First-principles data

At the DFT-r2SCAN level, Pt6ZnAl (P4/mmm) shows a ratio of absorption cross-section to particle volume for a small sphere suspended in water at wavelengths of 400 to 700 nm of 11 μm²/μm³ and a ratio of absorption cross-section to particle volume for a small sphere suspended in water at wavelengths of 700 to 1350 nm of 4.9 μm²/μm³.

According to DFT-r2SCAN, Nb2V5W4 (P-1) has a ratio of absorption cross-section to particle volume for a small sphere suspended in water at wavelengths of 400 to 700 nm of 11 μm²/μm³ and a ratio of absorption cross-section to particle volume for a small sphere suspended in water at wavelengths of 700 to 1350 nm of 4.4 μm²/μm³.

According to DFT-r2SCAN, CaCrNiP2 (I-4m2) has a ratio of absorption cross-section to particle volume for a small sphere suspended in water at wavelengths of 400 to 700 nm of 17 μm²/μm³ and a ratio of absorption cross-section to particle volume for a small sphere suspended in water at wavelengths of 700 to 1350 nm of 7.2 μm²/μm³.

At the DFT-r2SCAN level, SrPt6Au6 (Immm) shows a ratio of absorption cross-section to particle volume for a small sphere suspended in water at wavelengths of 400 to 700 nm of 20 μm²/μm³ and a ratio of absorption cross-section to particle volume for a small sphere suspended in water at wavelengths of 700 to 1350 nm of 4.5 μm²/μm³.

According to DFT-r2SCAN, AuFeY2C (No. 123) has a ratio of absorption cross-section to particle volume for a small sphere suspended in water at wavelengths of 400 to 700 nm of 19 μm²/μm³ and a ratio of absorption cross-section to particle volume for a small sphere suspended in water at wavelengths of 700 to 1350 nm of 8.5 μm²/μm³.

According to DFT-r2SCAN, Sn4PtPdLa2 (No. 38) has a ratio of absorption cross-section to particle volume for a small sphere suspended in water at wavelengths of 400 to 700 nm of 16 μm²/μm³ and a ratio of absorption cross-section to particle volume for a small sphere suspended in water at wavelengths of 700 to 1350 nm of 6.7 μm²/μm³.

At the DFT-r2SCAN level, Au2Y2GeSi (No. 156) shows a ratio of absorption cross-section to particle volume for a small sphere suspended in water at wavelengths of 400 to 700 nm of 18 μm²/μm³ and a ratio of absorption cross-section to particle volume for a small sphere suspended in water at wavelengths of 700 to 1350 nm of 1.9 μm²/μm³.

At the DFT-r2SCAN level, SnIr2Ca2 (No. 15) shows a ratio of absorption cross-section to particle volume for a small sphere suspended in water at wavelengths of 400 to 700 nm of 13 μm²/μm³ and a ratio of absorption cross-section to particle volume for a small sphere suspended in water at wavelengths of 700 to 1350 nm of 6.0 μm²/μm³.

According to DFT-r2SCAN, Zn15Cu (No. 187) has a ratio of absorption cross-section to particle volume for a small sphere suspended in water at wavelengths of 400 to 700 nm of 4.8 μm²/μm³ and a ratio of absorption cross-section to particle volume for a small sphere suspended in water at wavelengths of 700 to 1350 nm of 2.9 μm²/μm³.

According to DFT-r2SCAN, Cu2HfIn (P63/mmc) has a ratio of absorption cross-section to particle volume for a small sphere suspended in water at wavelengths of 400 to 700 nm of 13 μm²/μm³ and a ratio of absorption cross-section to particle volume for a small sphere suspended in water at wavelengths of 700 to 1350 nm of 4.7 μm²/μm³.

At the DFT-r2SCAN level, ZnPd9Sb2 (No. 123) shows a ratio of absorption cross-section to particle volume for a small sphere suspended in water at wavelengths of 400 to 700 nm of 12 μm²/μm³ and a ratio of absorption cross-section to particle volume for a small sphere suspended in water at wavelengths of 700 to 1350 nm of 3.0 μm²/μm³.

According to DFT-r2SCAN, Mg2Rh2Ga3 (C2/m) has a ratio of absorption cross-section to particle volume for a small sphere suspended in water at wavelengths of 400 to 700 nm of 19 μm²/μm³ and a ratio of absorption cross-section to particle volume for a small sphere suspended in water at wavelengths of 700 to 1350 nm of 6.2 μm²/μm³.

According to DFT-r2SCAN, Zn3Rh2Ba (No. 191) has a ratio of absorption cross-section to particle volume for a small sphere suspended in water at wavelengths of 400 to 700 nm of 17 μm²/μm³ and a ratio of absorption cross-section to particle volume for a small sphere suspended in water at wavelengths of 700 to 1350 nm of 6.8 μm²/μm³.

According to DFT-r2SCAN, Al2Cu2Zr (No. 129) has a ratio of absorption cross-section to particle volume for a small sphere suspended in water at wavelengths of 400 to 700 nm of 15 μm²/μm³ and a ratio of absorption cross-section to particle volume for a small sphere suspended in water at wavelengths of 700 to 1350 nm of 7.9 μm²/μm³.

According to DFT-r2SCAN, Sc3Pd4Zn (R-3m) has a ratio of absorption cross-section to particle volume for a small sphere suspended in water at wavelengths of 400 to 700 nm of 29 μm²/μm³ and a ratio of absorption cross-section to particle volume for a small sphere suspended in water at wavelengths of 700 to 1350 nm of 5.6 μm²/μm³.

At the DFT-r2SCAN level, NbSrO3 (No. 167) shows a ratio of absorption cross-section to particle volume for a small sphere suspended in water at wavelengths of 400 to 700 nm of 11 μm²/μm³ and a ratio of absorption cross-section to particle volume for a small sphere suspended in water at wavelengths of 700 to 1350 nm of 51 μm²/μm³.